Computed values

formula  space group  method  percent a-axis strain at 1% volumetric strain  relative change in lattice constant b (%) for a volume expansion of 1%  Δc/c (%) per 1% ΔV/V
MnBi4S7  C2/m, #12  r2SCAN  0.31  0.21  0.48